First-principles data

Formula	Space group	System	Method	WF [eV]
Rh8Ru	I4/mmm, No. 139	(100) surface, thickness t = 16.0 Å	WC	4.4
Ni3La2Si2	-	(001) surface slab, ~12 Å thick, indexed on the ordered crystal's axes, outermost Ni replaced by Pt	EV93	3.6
half-Heusler PdYSb	-	(100) surface, top layer YSb, then Pd	r²SCAN	3.1
Ga4PdCr6	P4/mmm, No. 123	(001) surface	r²SCAN	4.3